In4AuRhSr2 [Amm2] was studied in DFT-r2SCAN, where its DOS at E_F with SOC equals 0.42 per eV per atom. Within DFT-r2SCAN, Al2MnTa3C [Fd-3m] is found to have a DOS at E_F with SOC of 0.31 per eV per atom and a binding energy per atom relative to free atoms (SOC included) of 6.35 eV atom⁻¹. AuRh6Hf5 [Immm] was studied in DFT-r2SCAN, where its DOS at E_F with SOC equals 0.48 per eV per atom. Within DFT-r2SCAN, Ir2MgSi2 [I4/mmm] is found to have a DOS at E_F with SOC of 0.37 per eV per atom and a binding energy per atom relative to free atoms (SOC included) of 5.40 eV atom⁻¹. Mg2PtGa6 [C2/m] was studied in DFT-r2SCAN, where its DOS at E_F with SOC equals 0.31 per eV per atom. Within DFT-r2SCAN, AlCuHf [Amm2] is found to have a DOS at E_F with SOC of 0.56 per eV per atom and a binding energy per atom relative to free atoms (SOC included) of 4.89 eV atom⁻¹. OsHfGe [P-62m] was studied in DFT-r2SCAN, where its DOS at E_F with SOC equals 0.41 per eV per atom. Within r2SCAN+rVV10, Y3GeTe2 [C2/m] is found to have a DOS at E_F with SOC of 0.33 per eV per atom.